Simulation summary

r2SCAN+rVV10 predicts that α-KHF2 (I4/mcm) has a unit cell volume (Z = 4) of 206.7 Å³ and a volume per atom of 12.92 Å³.
TPSS predicts that TiTaMoIr (F-43m) has a volume of the unit cell (16 atoms) of 250.8 Å³ and a volume per atom of 15.67 Å³.
r2SCAN+rVV10 gives Rb2LiGaBi2 (Ibam) a unit cell volume (24 atoms) of 807.4 Å³ and a volume per atom of 33.64 Å³.
PBEsol predicts that Ti2ZnSn (C2/m) has a unit-cell volume of 133.0 Å³ and a number of atoms in the cell of 8.
r2SCAN predicts that ZrNi5Pt6 (Cmmm) has a cell volume V of 333.4 Å³ and a number of formula units Z of 2.
r2SCAN+U predicts that Cs2Ni2(TeO3)3 (R3m) has a volume of the unit cell (hexagonal axes) of 837.6 Å³ and a number of atoms in the cell of 48.
LDA gives ZnGePAs (Cc) a cell volume V (Z = 4) of 334.6 Å³.
PBEsol predicts that NbTi3C2 (Pm) has a unit cell volume of 78.50 Å³, a number of atoms in the cell of 6 and a volume per atom of 13.08 Å³.
r2SCAN+D3(BJ) gives HfZr3S2Se4Te2 (Cm) a volume of the conventional unit cell of 639.5 Å³ and a number of formula units Z of 2.
PET-OMat-S (machine-learned potential) gives V10MnCuSi4 (I-42m) a cell volume V of 408.7 Å³ and a number of formula units Z of 2.
MACE-MPA-0 (machine-learned potential) predicts that Na4SrCO (P-6m2) has a unit cell volume (7 atoms) of 153.9 Å³ and a volume per atom of 21.99 Å³.
PBE gives NiAl7 (P-6m2) a unit cell volume of 124.0 Å³ and a number of atoms in the cell of 8.
PBEsol gives CrRuFe2 (P4/mmm) (remark: doubtful) a cell volume (Z = 1) of 45.51 Å³ and a volume per atom of 11.38 Å³.
r2SCAN+U+rVV10 gives FeNb2O7 (P-1) a cell volume V (80 atoms) of 927.2 Å³.
HSE06 gives V2Ga3 (C2/m) a volume of the conventional unit cell of 142.8 Å³, a number of formula units Z of 2 and a volume per atom of 14.28 Å³.
PET-OMAD-S (machine-learned potential) predicts that PbCdHgSn2S5 (I4mm) has a volume of the conventional unit cell of 452.5 Å³ and a number of formula units Z of 2.
PBEsol gives Co3Ag2Cu3 (P3m1) a cell volume V (Z = 1) of 99.80 Å³ and a volume per atom of 12.47 Å³.
r2SCAN predicts that CoIr2Pd2 (R-3m) has a volume of the conventional unit cell (hexagonal axes) of 836.4 Å³, a number of atoms in the cell of 60 and a volume per atom of 13.94 Å³.
GFN1-xTB (tight binding) predicts that ordered In0.125Ga0.125Al0.75As (P1) has a unit cell volume (16 atoms) of 356.1 Å³ and a volume per atom of 22.26 Å³.
r2SCAN gives CsY3Zn4Te2 (R-3m) a unit cell volume (hexagonal axes, Z = 3) of 830.7 Å³.
SevenNet-0 (machine-learned potential) gives MoNbW2C2 (Pm) a cell volume V of 78.08 Å³ and a number of atoms in the cell of 6.
r2SCAN predicts that YTi4N6 (Cmcm) has a cell volume V of 462.0 Å³ and a number of formula units Z of 4.
rev-vdW-DF2 gives Al3B5N5Sb3 (P3m1) a unit cell volume (16 atoms) of 194.7 Å³.
r2SCAN+D3(BJ) predicts that ordered Cd0.8Hg0.2S0.8Se0.2 (R3m) has a volume of the unit cell (hexagonal axes, 30 atoms) of 773.2 Å³.